According to r2SCAN and HSE06, Bi2 Cl1 O4 Yb1 [P4/mmm] has an electronic permittivity of 4.88, an ionic permittivity of 16.8, a refractive index of 2.21, a birefringence of 0.131, a reflectance below the gap of 0.142 and an electronic polarisability of 17.7 Å³ per formula unit.
At the HSE06 level, Ba4 Ca1 Mn2 Mo1 O12 [R3m] shows an electronic permittivity of 4.19, a refractive index of 2.05, a birefringence of 0.148, a reflectance below the gap of 0.118 and an electronic polarisability of 35.4 Å³ per formula unit.
According to r2SCAN, Ca1 O6 Sr2 W1 [Pmmn] (remark: has imaginary modes) has an electronic permittivity of 3.94, a refractive index of 1.99, a birefringence of 0.037, a reflectance below the gap of 0.109, an electronic polarisability of 16.8 Å³ per formula unit and a highest polar longitudinal frequency of 870 cm-1.
According to r2SCAN, alpha-calcium tetrahydroborate [Fddd] (remark: has imaginary modes) has an electronic permittivity of 2.64, an ionic permittivity of 2.93, a refractive index of 1.63, a birefringence of 0.040, a reflectance below the gap of 0.057 and an electronic polarisability of 8.81 Å³ per formula unit.